Computed values

compound	space group	theory	remark	result
HgSb2Se2Cl2	C2/m	PBEsol	-	volume of the unit cell 382.0 Å³; number of formula units Z 2
Cu2AsCl	P3m1	r2SCAN+D3(BJ)	-	volume of the unit cell (4 atoms) 66.80 Å³; volume per atom 16.70 Å³
NbAu2	Fd-3m	PET-OMat-S (machine-learned potential)	-	volume of the unit cell (Z = 8) 443.0 Å³
tialite (dialuminium titanium pentaoxide)	-	PET-MAD-S 1.6+D3(BJ) (machine-learned potential)	-	volume of the unit cell (32 atoms) 321.8 Å³
Zn3Au2Sc3	P-62m	PET-OMAD-S (machine-learned potential)	-	volume of the unit cell 146.6 Å³; number of formula units Z 1; volume per atom 18.33 Å³
Na3LaZnS4	R3m	r2SCAN+rVV10	-	volume of the unit cell (hexagonal axes, 27 atoms) 602.6 Å³
IrFeCaC2	Cm	r2SCAN	-	volume of the unit cell (10 atoms) 134.8 Å³
Ni3ZnO4	Pm-3m	rigid-ion Morse (force field)	not the ground state	volume of the unit cell (Z = 1) 73.27 Å³
Cd2LaGe2	P-3m1	PBE	-	volume of the unit cell 128.1 Å³; number of atoms in the cell 5
InNi2La2	Cmmm	r2SCAN	-	volume of the unit cell (Z = 2) 231.2 Å³
BiTeS	P1	PET-OMAD-S (machine-learned potential)	-	volume of the unit cell (Z = 2) 184.2 Å³
GaZnPS	R3m	r2SCAN	-	volume of the unit cell (hexagonal axes, 12 atoms) 239.8 Å³
β-MnNi	-	PBEsol	-	volume of the unit cell 23.59 Å³; number of formula units Z 1; volume per atom 11.80 Å³
AlPtRuTi	I-4m2	HISS	-	volume of the unit cell (8 atoms) 112.6 Å³
AlYLaAg	F-43m	AM05	-	volume of the unit cell 404.4 Å³; number of atoms in the cell 16; volume per atom 25.28 Å³
Cd3ZnS2Se2	Pm	Stillinger-Weber (force field)	-	volume of the unit cell (8 atoms) 199.1 Å³; volume per atom 24.89 Å³
CsCl-type MoTa	-	PBEsol	-	volume of the unit cell 32.67 Å³; number of formula units Z 1
zinc tin diphosphide (ZnSnP2)	Fdd2	MACE-MPA-0+D3(BJ) (machine-learned potential)	-	volume of the unit cell (Z = 8) 723.0 Å³
AuBS2	Cc	r2SCAN	-	volume of the unit cell (Z = 4) 260.0 Å³
Pt2Co7Y3	R-3m	r2SCAN	-	volume of the unit cell (hexagonal axes) 559.5 Å³; number of formula units Z 3
carlinite (dithallium sulfide)	-	revTPSS	-	volume of the unit cell (hexagonal axes) 2347 Å³; number of atoms in the cell 81; volume per atom 28.98 Å³
CuSi2N3	Cmc21	PET-MAD-S 1.6 (machine-learned potential)	-	volume of the unit cell 250.6 Å³; number of formula units Z 4
macedonite (lead(II) titanate)	-	PBE	doubtful: it relaxed to a cell whose proportions differ from the given one's by over 8%	volume of the unit cell (Z = 1) 69.40 Å³
Sb4SeSTe4	Pm	r2SCAN+D3(BJ)	-	volume of the unit cell 307.5 Å³; number of formula units Z 1; volume per atom 30.75 Å³